{"compound": "Sc2Ag3", "space_group": "I4/mmm, No. 139", "system": "wavelength: 633, thickness: 10", "method": "DFT-r2SCAN", "CIELAB b*": 0.0, "chroma in the L*a*b* color space": 1, "solar absorptance α_s (flat surface) [%]": 46, "light transmittance τ_v of a layer of thickness 10 nm under daylight illumination [%]": 35, "width of the energy window where the principal components of Re ε differ in sign [eV]": 0.00, "difference in %R between polarizations (λ = 633 nm) [points]": 3}
{"compound": "TaO", "space_group": "Pm-3m, No. 221", "system": "wavelength: 633, thickness: 10", "method": "DFT-r2SCAN", "CIELAB b*": -6, "chroma in the L*a*b* color space": 8, "solar absorptance α_s (flat surface) [%]": 44, "light transmittance τ_v of a layer of thickness 10 nm under daylight illumination [%]": 28, "width of the energy window where the principal components of Re ε differ in sign [eV]": 0.00, "difference in %R between polarizations (λ = 633 nm) [points]": 0}